Simulation summary

## Pd2Nb5Ta2 (space group P-1, No. 2)
r2SCAN results
absorption of a small sphere in water (400 to 700 nm): 12 μm²/μm³
absorption of a small sphere in water (700 to 1350 nm): 3.1 μm²/μm³

## Hf3Te4 (space group P6_3/m, No. 176)
r2SCAN+rVV10 results
absorption of a small sphere in water (400 to 700 nm): 16 μm²/μm³
absorption of a small sphere in water (700 to 1350 nm): 11 μm²/μm³

## Y6P2SeS3 (space group C2/m)
r2SCAN results
absorption of a small sphere in water (400 to 700 nm): 30 μm²/μm³
absorption of a small sphere in water (700 to 1350 nm): 14 μm²/μm³

## Ag3Au3Zn10 (space group P-62m)
r2SCAN results
absorption of a small sphere in water (400 to 700 nm): 9.0 μm²/μm³
absorption of a small sphere in water (700 to 1350 nm): 2.0 μm²/μm³